compound & symmetry & method & remark & result & expt. \\
\hline
Nb$_{2}$ZnAl$_{3}$ & P6$_{3}$/mmc, hexagonal & r2SCAN meta-GGA & - & energy above hull 25 meV/atom; cohesive energy 4.59 eV/atom; states at Fermi level 0.29 per eV per atom; unenhanced Sommerfeld coefficient 4.02 mJ/(mol K²); density 5.96 g/cm³ & - \\
Ba$_{3}$Ir$_{4}$Ga$_{4}$ & I-43m, cubic & r2SCAN meta-GGA & - & energy above hull 54 meV/atom; cohesive energy 4.73 eV/atom; states at Fermi level 0.82 per eV per atom; unenhanced Sommerfeld coefficient 21.2 mJ/(mol K²); density 9.86 g/cm³; formation energy with spin-orbit coupling -0.545 eV/atom & - \\
TiNbGaC & P6$_{3}$mc, hexagonal & r2SCAN meta-GGA & - & energy above hull 0.0 meV/atom; cohesive energy 6.15 eV/atom; states at Fermi level 0.28 per eV per atom; unenhanced Sommerfeld coefficient 2.64 mJ/(mol K²); density 6.61 g/cm³ & - \\
lakargiite (calcium zirconium trioxide) (CaZrO3) & - & a learned potential, quasi-harmonic to first order, at constant pressure, without any electrons' part, on a structure that the potential relaxed and DFT didn't & - & heat capacity at constant pressure at 300 K by a learned potential 100.5 J/(mol K) & heat capacity 23.88 cal/(mol K) (298 K) \\
a-Al$_{2}$O$_{3}$-HfO$_{2}$-Y$_{2}$O$_{3}$ (molar ratio 37.6:49.6:12.8) & - & r2SCAN+rVV10 & a learned potential made the glass & vibrational entropy at 300 K 2.07 k_B per atom; zero-point energy 77.2 meV/atom & - \\
NbV2Au2 & I4/mmm & r2SCAN meta-GGA & - & energy above hull 24 meV/atom; cohesive energy 4.66 eV/atom; states at Fermi level 0.58 per eV per atom; unenhanced Sommerfeld coefficient 6.80 mJ/(mol K²); density 11.99 g/cm³; formation energy with spin-orbit coupling -0.148 eV/atom & - \\
AgRhS2 & P21/m & harmonic phonons in HSE06 (as a correction to r2SCAN's) & - & vibrational entropy at 298 K by HSE06 116.8 J/(mol K); harmonic heat capacity at 298 K by HSE06 87.6 J/(mol K); ratio of the lowest phonon gap's upper edge to its lower (1 if there is no gap) by HSE06 1.15; highest phonon at Γ without the LO shift by HSE06 405 cm⁻¹; most imaginary phonon (negative, or 0 if there is none) by HSE06 0 cm⁻¹; lowest optical phonon at Γ (negative if imaginary) by HSE06 67 cm⁻¹ & - \\
Ba$_{4}$RhPd & P2$_{1}$/c, monoclinic & r2SCAN meta-GGA & - & energy above hull 22 meV/atom; cohesive energy 3.27 eV/atom; states at Fermi level 0.74 per eV per atom; unenhanced Sommerfeld coefficient 10.50 mJ/(mol K²); density 4.89 g/cm³ & - \\